phonons alone in r2SCAN, at 300 K predicts that YCu6Si2 (No. 123) (spin-orbit: if heavy) has a phonon-limited resistivity at 300 K in r2SCAN, with any correction for spin-orbit coupling of 10.56 μΩ cm and a mean free path of electrons at 300 K in r2SCAN, with any correction for spin-orbit coupling of 11.3 nm.
phonons alone in r2SCAN, at 300 K gives Sr2Ga (No. 62) (spin-orbit: if heavy) a phonon-limited resistivity at 300 K in r2SCAN, with any correction for spin-orbit coupling of 195.97 μΩ cm and a mean free path of electrons at 300 K in r2SCAN, with any correction for spin-orbit coupling of 2.4 nm.